Computed values

GGA-PBEsol run on monoclinic Hf2NbVN4 (Cm) finished: volume of the unit cell = 170.2 Å³, number of atoms in the cell = 16
GGA-PBEsol run on face-centered cubic Pd finished: volume of the unit cell = 58.40 Å³, number of atoms in the cell = 4
r2SCAN+D3(BJ) run on Ti3Te5Se (R3) finished: volume of the unit cell (hexagonal axes, 27 atoms) = 710.0 Å³, volume per atom = 26.30 Å³
WC run on wurtzite AlSb finished: volume of the unit cell = 118.6 Å³, number of atoms in the cell = 4
LDA run on ZnWO4 (P2/c) finished: volume of the unit cell = 126.5 Å³, number of formula units Z = 2
r2SCAN+rVV10 run on monoclinic KGeI3 (P2_1/m) finished: volume of the unit cell (Z = 2) = 394.0 Å³
r²SCAN run on monoclinic Sc3AsTe2 (C2/m) finished: volume of the unit cell (24 atoms) = 572.2 Å³
GGA-PBE run on trigonal Mg2ZnO3 (P-3m1) finished: volume of the unit cell = 58.72 Å³, number of formula units Z = 1, volume per atom = 9.787 Å³
r2SCAN+rVV10 run on orthorhombic CoTiW2S6 (Cmcm) finished: volume of the unit cell (Z = 4) = 678.4 Å³
r²SCAN run on spinel Cu2GeO4 (I4_1/amd) finished: volume of the unit cell = 302.7 Å³, number of atoms in the cell = 28
HSE06 run on orthorhombic Li3MgCuN2 (Imma) finished: volume of the unit cell (28 atoms) = 313.0 Å³
GGA-PBE run on trigonal Pb2SnS2Se (P3m1) finished: volume of the unit cell (6 atoms) = 164.0 Å³
r²SCAN run on orthorhombic RbNaMo3O10 (Pnma) finished: volume of the unit cell = 896.4 Å³, number of atoms in the cell = 60
r2SCAN+rVV10 run on monoclinic BeC2N3 (C2/m) finished: volume of the unit cell = 290.9 Å³, number of formula units Z = 4
r2SCAN+rVV10 run on Ag2CdZn3Ga2S8 (P1) finished: volume of the unit cell = 335.2 Å³, number of formula units Z = 1
GGA-PBEsol run on tetragonal RbMgBi (P4/nmm) finished: volume of the unit cell (Z = 2) = 210.5 Å³, volume per atom = 35.08 Å³